Compound & Space group & Functional & H₂O adsorption energy (r2SCAN) [eV] & NH₃ adsorption energy (r2SCAN) [eV] & Adsorption energy of H₂O relative to that of NH₃ at the r²SCAN level [eV] \\
\hline
triclinic Ag₁₃Ga₂ & P1̄ & r²SCAN & -0.25 & -0.49 & 0.237 \\